Computed values

1. largely disordered Ca/ZrO₂ stack, with 2 O/nm² at the interface: r2SCAN meta-GGA (remark: a learned potential made the glass) Φm,vac (separated metal slab) 3.012 eV, work of adhesion Wad for rigid separation 4.190 J/m²
2. largely disordered Tl₃Ru/Al₂O₃ stack: r2SCAN meta-GGA (remark: a learned potential made the glass) Φm,vac (separated metal slab) 3.681 eV, work of adhesion Wad for rigid separation 0.497 J/m²
3. largely disordered NiTl/ZrO₂ stack, with 4.5 O/nm² at the interface: r2SCAN meta-GGA (remark: a learned potential made the glass) Φm,vac (separated metal slab) 4.112 eV
4. crystalline HfTa/HfSiO₄ stack, with 7 O/nm² at the interface: r2SCAN meta-GGA (remark: a learned potential made the glass) Φm,vac (separated metal slab) 4.094 eV, work of adhesion Wad for rigid separation 2.207 J/m²